Crystal	Space group	Case	experimental value	Functional	Remark	Result
Ru6NbY5	Immm, No. 71	-	-	r²SCAN	-	imaginary part of the dielectric constant due to interband transitions at 3 eV 16; imaginary part of the dielectric constant due to interband transitions at 5 eV 10
Mo2P3	P-6m2	+0.75% biaxial strain in the (0001) plane	-	LDA	-	calculated band-gap energy 0.00 eV
cubic NbC	-	-	-	r²SCAN	-	average phonon frequency of the Nb atoms 184 cm⁻¹; average phonon frequency of the C atoms 567 cm⁻¹
Nb3AgO8	Ibam, No. 72	-	-	r²SCAN	-	maximum polar LO phonon wavenumber 832 cm⁻¹
ZrHf2ScP4	P2/m, No. 10	-	-	r²SCAN	-	G 82.8 GPa; tensile modulus 206 GPa; lateral contraction ratio ν 0.25; mass per unit volume 7.04 g cm⁻³; bulk modulus B 136 GPa; Ranganathan–Ostoja-Starzewski anisotropy index 1.1
Ga2Ru2YLa	P-3m1, No. 164	neutral V_{Y}, Y-rich	-	r²SCAN	Another defect let the crystal relax to a form that is 5 meV per atom lower, so the crystal may be unstable, though in a metal so small a gain may come from the sampling of k-points	unrelaxed defect formation energy 4.24 eV; net magnetic moment change Δμ 0.0 μB
ZnCu2MgLa	I-4m2, No. 119	-	-	r²SCAN	-	ε′(633 nm) -7.6; imaginary part of the dielectric function at 633 nm 14
SnMoF6	P-1	-	-	r2SCAN+U	-	spacing between the uppermost valence band and the next one of like spin 0.18 eV
Ho3ONSe2	C2/m	interstitial Ni	-	the study of a defect in HSE06 (with r2SCAN's lattice and size correction)	4f levels left out	HSE06 donor charge transition level below the conduction band minimum 1.30 eV; HSE06-calculated depth ΔE of the deepest defect level from the closer of Ec and Ev 1.30 eV
AlGaN (18.75% Al)/In0.1875Al0.5Ga0.3125N heterojunction on a (0001) GaN substrate	-	-	-	HSE06 + SOC	-	conduction band offset Ec(In0.1875Al0.5Ga0.3125N) − Ec(Al0.1875Ga0.8125N) -0.186 eV; calculated energy gap of Al0.1875Ga0.8125N 3.572 eV; calculated energy gap of In0.1875Al0.5Ga0.3125N 3.369 eV
GaPt4Ba	F-43m, No. 216	-	-	HSE12s+SOC	-	density of states within about 0.2 eV of the Fermi energy 0.268 states/eV per atom
tetragonal palladium(II) selenide (100) covered by wurtz-stannite copper zinc silicon sulfide (010)	-	-	-	r2SCAN+rVV10 with HSE06 band edges	-	valence band offset Ev(Cu2ZnSiS4) − Ev(PdSe) -0.26 eV; conduction band offset Ec(Cu2ZnSiS4) − Ec(PdSe) 1.53 eV
La4Cu4O4Se3S	P4mm	-	-	r2SCAN shifted to the HSE06 gap	-	photon energy at which the direct absorption coefficient reaches 1 μm⁻¹ 2.91 eV; calculated optical absorption onset relative to Eg 0.14 eV; photon energy at which the direct absorption coefficient reaches 10 μm⁻¹ 3.42 eV; α at 589 nm (direct transitions only) 0.00 per μm; η_max of an ideal 0.5 μm thick solar cell (direct transitions only) 5.7 %
GeS2O8	C2/m, No. 12	-	GeS2O8 (phase not stated): density 3.92 g/cm³	r2SCAN+D3(BJ)	-	unit-cell edge length c 4.445 Å; mass per unit volume 3.184 g cm⁻³; average nearest-neighbor distance 1.517 Å; lattice parameter β (conventional cell) 97.57 °; mean S–neighbor distance (4 nearest neighbors) 1.497 Å
Zn2Ni6CN	P4/mmm, No. 123	-	-	r²SCAN	-	perceptual lightness L* 74; a* value -6; colour coordinate b* 14; CIE 1976 a,b chroma 15
Ru7Ta	P-6m2, No. 187	Ru vacancy diffusion, path: the easiest	-	r2SCAN on a learned potential's paths	-	migration energy 1.55 eV